LaPt2Zn2 in I4/mmm, tetragonal
functional: PBEsol + SOC
square root of the mean-square Fermi velocity: 0.62 ×10⁶ m/s
ħω_ln: 6.3 meV
Allen–Dynes root-mean-square phonon frequency ω2: 10 meV
λ⟨(ħω)²⟩: 50 meV²
median phonon energy weighted by α²F(ω)/ω: 6.3 meV
energy of the highest-frequency phonon mode: 25 meV